We ran rev-vdW-DF2 on lithium hydride (Fm-3m) and found that its unit cell volume is 64.01 Å³ and its number of formula units Z is 4.
We ran r2SCAN on CsNa2As (Fm-3m) and found that its volume of the unit cell is 458.9 Å³ and its number of atoms in the cell is 16.
When TiNbMo2N2 (P4mm) is calculated with r2SCAN, the volume of the unit cell is 72.72 Å³ and the number of formula units Z is 1.
We ran revPBE+D3(BJ) on RbBiO2 (R-3m) and found that its volume of the conventional unit cell (hexagonal axes) is 224.7 Å³, its number of atoms in the cell is 12 and its volume per atom is 18.73 Å³.
We ran r2SCAN on La4Zn3O9 (Pnma) and found that its unit-cell volume is 890.2 Å³ and its number of formula units Z is 4.
When Mg2AgF5 (Cmcm) is calculated with PBE0-1/3, the unit cell volume (Z = 4) is 401.1 Å³.
We ran HSE06 on Ta2TiW5 (Pmm2) and found that its unit-cell volume is 132.7 Å³, its number of atoms in the cell is 8 and its volume per atom is 16.59 Å³.
When Sr10N4SeS3 (P1) is calculated with HSE06, the volume of the unit cell is 457.2 Å³ and the number of atoms in the cell is 18.
When ScPtAl (Pnma) is calculated with PBE, the unit cell volume (12 atoms) is 212.8 Å³.
When Bi5CN4 (I4/m) is calculated with PBEsol, the volume of the conventional unit cell is 336.6 Å³ and the number of formula units Z is 2.
We ran HSE06 on LaSc2CrTe6 (Cmc21) and found that its cell volume is 1331 Å³ and its number of formula units Z is 4.
When Pb2TeS5 (C2/c) is calculated with PBEsol, the volume of the unit cell is 792.1 Å³ and the number of formula units Z is 4.